According to r²SCAN, Cr₅RbS₈ (#12) (evaluated at temperature T = 600 K) has a v_median of heat carriers along the axis of smallest κ of 1.7 km s⁻¹ and a median τph (heat carriers, lowest-κ direction) of 7.3 ps.
At the r²SCAN level, Ca₂Co₄Ge₃P (#99) shows an orbital-resolved DOS at EF for Ca 3d (eV⁻¹ per Ca atom) of 0.21, an orbital-resolved DOS at EF for Co 3d (eV⁻¹ per Co atom) of 0.58, an orbital-resolved DOS at EF for Ge 4s (eV⁻¹ per Ge atom) of 0.030, an orbital-resolved DOS at EF for Ge 4p (eV⁻¹ per Ge atom) of 0.20 and an orbital-resolved DOS at EF for P 3p (eV⁻¹ per P atom) of 0.23.
According to r2SCAN+rVV10, SbSe₂ (#166) has an average net Bader charge per Sb atom of 1.09 e and an average net Bader charge per Se atom of -0.55 e.
At the r²SCAN level, CeEuN₂ (#166) shows a shortest Ce–N distance of 2.46 Å and a shortest Eu–N distance of 2.63 Å.
At the r2SCAN+rVV10 shifted to the HSE06 gap level, SrMgSbI (R-3m) shows a long-wavelength refractive index of 2.47, an ε∞ of 6.12, a refractive index n (λ = 589 nm) of 2.75, a long-wavelength Δn of 0.043, a birefringence at a wavelength of 589 nm of 0.107 and a direct absorption edge (α = 1 μm⁻¹) of 2.95 eV.
At the r²SCAN level, sigma-phase AlTa₂ (evaluated at temperature T = 300 K) shows a median mean free path of heat carriers of 120 nm, a median speed of heat-carrying phonons of 2.4 km s⁻¹ and a median phonon lifetime (heat-carrying modes) of 53 ps.
According to r2SCAN+rVV10, KNp₂Rb₃Te₆ (#12) has an electric field gradient Vzz at K of 1.35 ×10²¹ V/m², a quadrupole asymmetry parameter for potassium of 0.64, a modulus of the potassium nuclear quadrupole coupling e²Qq/h of 1.97 MHz and a highest-frequency K NQR line of 1.05 MHz.
According to LDA, Cu₂O₆Sn₃Zn (#99) (remark: doubtful: it includes the strain energy of another functional's geometry) has a heat of formation of -1.3 eV/atom.
According to r²SCAN, Nb2FeSi2 (C2/m) has an elastic stiffness constant C46 of -2.3 GPa.
According to r²SCAN, Sr2AgGe2 (C2/m) has a volume-specific absorption cross-section σ_abs/V of a small sphere in H₂O (400–700 nm) of 14 μm²/μm³ and a volume-specific absorption cross-section σ_abs/V of a small sphere in H₂O (700–1350 nm) of 6.0 μm²/μm³.
At the r²SCAN level, Ru₂SbY₅ (#140) shows a reflectance at 450 nm of 49 %, a reflectance at 550 nm of 51 %, a reflectance at 633 nm of 54 % and a reflectance at 650 nm of 54 %.
According to HSE06, As₁₂BaRu₄ skutterudite has a calculated VBM–CBM gap of 0.0 eV.
At the r2SCAN+rVV10 level, C₈H₆Br₂Cl₂CuN₄ (#14) shows a rate of change of the band gap with pressure of -73.5 meV/GPa, a calculated volumetric deformation potential of the energy gap of 1.04 eV, a calculated volume deformation potential of the minimum direct band gap of 1.19 eV, a logarithmic volume derivative of the magnetic moment of 0.11 and an inverse volume compressibility of 14.1 GPa.
At the r2SCAN+rVV10 level, ClCs₃O₄Te (#215) shows an energy separation between the two highest valence bands of 0.00 eV.
According to the study of adsorption in HSE06+D4 (starting from r2SCAN's structures), a (010) slab of Cu₄GeS₆Si (#7) (slab: large) (remark: at this coverage) has an energy of adsorption of hydrogen from D4-corrected HSE06 of 0.34 eV.
According to r²SCAN, Pt₄ScSn₃Sr₂ (#115) has a Bader volume averaged over Sr sites of 19.2 Å³, a Bader volume averaged over Sc sites of 12.3 Å³, a Bader volume averaged over Pt sites of 28.7 Å³ and a Bader volume averaged over Sn sites of 21.8 Å³.
At the r2SCAN+rVV10 level, C₈H₁₀Br₃NO₈Pb (#2) shows a shortest H–O distance of 0.97 Å, a shortest N–H distance of 1.01 Å, a shortest C–O distance of 1.25 Å, a shortest N–C distance of 1.35 Å, a closest C–C contact distance of 1.38 Å and a shortest C–Br distance of 1.89 Å.
According to r2SCAN+rVV10, Br₃Ir (#12) has a shear modulus μ of 14.4 GPa, a tensile modulus of 36.6 GPa, a Poisson ratio (ν) of 0.28, a D_calc of 6.85 g cm⁻³, an inverse volume compressibility of 23.2 GPa and an A^U of 2.4. In experiments on Br3Ir (C2/m), the density is 6.82 g/cm³ (monoclinic, 298 K).
At the the RPA on the bulk modulus (on r2SCAN's orbitals) level, Hf2CN (R-3m) shows a B0 (RPA) of 271 GPa.
According to r²SCAN, C₃In₃V₂Zr₄ (#15) has a Bader volume averaged over Zr sites of 14.1 Å³, a Bader volume averaged over V sites of 11.4 Å³, a Bader volume averaged over In sites of 26.3 Å³ and a Bader volume averaged over C sites of 13.6 Å³.
At the r2SCAN+rVV10 level, GaMo₃N₅ (#11) shows a calculated VBM–CBM gap of 0.0 eV.
According to r2SCAN+rVV10, Ac2SiI2 (R-3m) has a largest phonon frequency in the Brillouin zone of 275 cm⁻¹, a highest LO phonon frequency at Γ of 273 cm⁻¹, an arithmetic mean of the phonon frequencies of 103 cm⁻¹, a Debye temperature ΘD based on the mean phonon frequency ⟨ω⟩ of 198 K, a width of the widest forbidden frequency range between phonon bands of 51 cm⁻¹ and a vibrational energy at 0 K of 19.2 meV atom⁻¹.
According to HSE06, BNi (#63) (under +4.5% shear between [010] and [100]) has a calculated VBM–CBM gap of 0.0 eV. Experiment gives unstrained BNi (Cmcm) a band gap of 0 eV (metallic, no gap).
According to r2SCAN+rVV10, Br₉Nb₃Tl₂ (#12) has a bulk modulus B0 of 21 GPa.